Calculations on hexagonal ZrWSi2 (space group P-6m2) with GGA-PBEsol yield a lowest ω_opt(Γ) (< 0 if imaginary) of 149.2 cm⁻¹. Calculations on tetragonal BeSnS2 (space group P-4m2) with GGA-PBEsol yield a lowest ω_opt(Γ) (< 0 if imaginary) of 95.30 cm⁻¹. With PET-OMAD-S (machine-learned potential), we obtain for half-Heusler MgCuBi a lowest ω_opt(Γ) (< 0 if imaginary) of 139.1 cm⁻¹. With GGA-PBEsol, we obtain for beta-PbO2 (space group P42/mnm) a lowest ω_opt(Γ) (< 0 if imaginary) of 20.76 cm⁻¹.